Calculated properties

Na$_2$Pt$_3$O$_8$ (C2/m, monoclinic) by r2SCAN meta-GGA -> unit-cell volume 340.9 Å³, number of formula units Z 2
AgNi$_2$Al (P3m1, trigonal) by EAM (force field) -> volume of the unit cell 56.70 Å³, number of atoms in the cell 4
Ba2SiSe4 (P21/m) by SevenNet-l3i5 (machine-learned potential) -> conventional cell volume 444.6 Å³, number of formula units Z 2
BaMgZn (P4/nmm, tetragonal) by DFT (PBEsol) -> conventional cell volume 179.6 Å³, number of formula units Z 2, volume per atom 29.93 Å³
K$_3$NpTi$_2$Se$_6$ (C2/m, monoclinic) by r2SCAN+rVV10 -> unit cell volume 626.4 Å³, number of formula units Z 2
CuI (copper(I) iodide) (P$\bar{3}$m1, trigonal) by HSE06+D3 -> volume of the conventional unit cell 101.3 Å³, number of formula units Z 2
ordered Mg$_{0.5}$Cd$_{0.5}$Se$_{0.5}$Te$_{0.5}$ (R3m, rhombohedral) by PET-MAD-S 1.6 (machine-learned potential) -> cell volume V (hexagonal axes) 369.3 Å³, number of atoms in the cell 12
ordered Sn$_{0.5}$Ge$_{0.5}$Se (R3m, rhombohedral) by DFT (PBE) -> unit cell volume (hexagonal axes, 12 atoms) 307.8 Å³
ZnBe$_4$Te$_5$ (I$\bar{4}$, tetragonal) by r2SCAN+rVV10 -> cell volume 468.8 Å³, number of atoms in the cell 20
Cs4ZnBi2 (C2221) by r2SCAN+rVV10 -> unit cell volume (Z = 4) 1368 Å³, volume per atom 48.85 Å³
In$_2$As$_4$N$_3$Sb$_3$ (P3m1, trigonal) by r2SCAN+rVV10 -> unit cell volume (Z = 1) 249.2 Å³
InAlO$_3$ (R3c, rhombohedral) by DFT (PBE) -> cell volume V (hexagonal axes) 316.4 Å³, number of formula units Z 6, volume per atom 10.55 Å³
Gd$_6$Cu$_2$ZnAg$_3$ (I4mm, tetragonal) by r2SCAN meta-GGA -> cell volume V 553.9 Å³, number of formula units Z 2
Sc3AlCrN5 (P3m1) by r2SCAN meta-GGA -> volume of the conventional unit cell (Z = 1) 102.4 Å³
TiAlRu$_2$ (C2/m, monoclinic) by r2SCAN meta-GGA -> conventional cell volume (8 atoms) 110.4 Å³
LiH3N3C3Se3Cl (R3m) by DFT-LDA -> conventional cell volume (hexagonal axes) 694.3 Å³, number of formula units Z 3
Cr3Si-type Mo$_3$Be by DFT (PBE) -> unit-cell volume (Z = 2) 113.3 Å³, volume per atom 14.16 Å³
C$_5$H$_5$CdCl$_3$N$_4$ (P2$_1$/c, monoclinic) by r2SCAN+rVV10 -> volume of the unit cell (Z = 4) 951.8 Å³
FePtSb (P$\bar{6}$2m, hexagonal) by DFT (PBE) -> unit-cell volume 153.6 Å³, number of formula units Z 3, volume per atom 17.07 Å³
CaScSeS (R3m) by SevenNet-0 (machine-learned potential) -> volume of the conventional unit cell (hexagonal axes, 12 atoms) 261.6 Å³
β-copper(I) tetraiodomercurate(II) by DFT (PBEsol) -> unit cell volume 444.0 Å³, number of formula units Z 2, volume per atom 31.71 Å³
half-Heusler YNiBi (F-43m) by DFT-LDA -> unit cell volume 251.9 Å³, number of formula units Z 4, volume per atom 20.99 Å³
Sc$_4$C$_2$PI (R$\bar{3}$m, rhombohedral) by r2SCAN meta-GGA -> cell volume V (hexagonal axes, 24 atoms) 419.5 Å³
Ga$_5$N$_4$As (I$\bar{4}$m2, tetragonal) by DFT (PBE) -> volume of the unit cell 274.8 Å³, number of atoms in the cell 20, volume per atom 13.74 Å³
TaIr$_3$Al$_2$ (P4/mmm, tetragonal) by PET-MAD-S 1.6 (machine-learned potential) -> unit cell volume 85.98 Å³, number of atoms in the cell 6
Pb$_4$Te$_3$Se (Pm$\bar{3}$m, cubic) by GFN1-xTB (tight binding) -> cell volume V 234.2 Å³, number of formula units Z 1
GaAl$_3$N$_3$As (P3m1, trigonal) by DFT (PBEsol) -> unit cell volume (Z = 1) 104.6 Å³, volume per atom 13.08 Å³
Nb$_3$VSe$_8$ (P$\bar{6}$m2, hexagonal) by SCAN+rVV10 (remark: doubtful) -> unit cell volume (Z = 1) 260.1 Å³
CuGaGeTe$_4$ (I$\bar{4}$, tetragonal) by r2SCAN+rVV10 -> cell volume V 410.1 Å³, number of formula units Z 2
In$_3$GaAsSb$_3$ (R3m, rhombohedral) by DFT-LDA -> unit cell volume (hexagonal axes) 737.3 Å³, number of formula units Z 3
EuPdGe$_3$ (I4mm, tetragonal) by DFT (PBEsol) -> unit cell volume 195.5 Å³, number of atoms in the cell 10
ZrTi$_3$Si$_2$Ge$_2$ (Pmm2, orthorhombic) by PET-OMAD-S (machine-learned potential) -> cell volume 126.4 Å³, number of formula units Z 1